{"compound": "Cr(110)/HfO2(111) (baddeleyite structure)", "method": "r²SCAN+rVV10", "remark": "this method failed a lab check: a work of adhesion's change between two substrates", "work of separation (WoS) [J/m²]": 1.84, "min(W_sep, 2γ_metal) [J/m²]": 1.84, "wetting angle θ [deg]": 114}
{"compound": "face-centered cubic Au(111)/hexagonal CuAlO2(11-20) stack, fit 2", "method": "r²SCAN+rVV10", "remark": "this method failed a lab check: work of separation", "work of interfacial separation [J/m²]": 1.11}
{"compound": "rhombohedral Sb(0001)/chalcopyrite CaGeN2(110) stack", "method": "r²SCAN+rVV10", "remark": "this method failed a lab check: work of separation", "work of interfacial separation [J/m²]": 0.611}
{"compound": "W5Si3-type V5Si3(110)/hexagonal PbI2(0001) [4H polytype] stack", "method": "r²SCAN+rVV10", "remark": "this method failed a lab check: work of separation", "work of interfacial separation [J/m²]": 1.31}
{"compound": "P63/mmc MoS2(0001) on P63mc Al4SiC4(10-10)", "method": "r²SCAN+rVV10", "work of interfacial separation [J/m²]": 0.91, "closest atomic contact across the interface [Å]": 1.79, "interface dipole (ID) [eV]": 0.87}
{"compound": "monoclinic Zn3Mo2O9(101)/TiO2(110) (P4_2/mnm) stack", "method": "r²SCAN+rVV10", "work of interfacial separation [J/m²]": 0.925, "closest atomic contact across the interface [Å]": 1.80, "interface dipole (ID) [eV]": -0.0529}
{"compound": "Ir(111) on CaF2(110) (fluorite structure)", "method": "r²SCAN+rVV10", "remark": "this method failed a lab check: a work of adhesion's change between two substrates", "work of separation (WoS) [J/m²]": 0.55, "min(W_sep, 2γ_metal) [J/m²]": 0.55, "wetting angle θ [deg]": 144}
{"compound": "Pnnm NiSb2(110) on C2/c Bi2Se3O10(100)", "method": "r²SCAN+rVV10", "remark": "this method failed a lab check: work of separation", "work of interfacial separation [J/m²]": 1.07}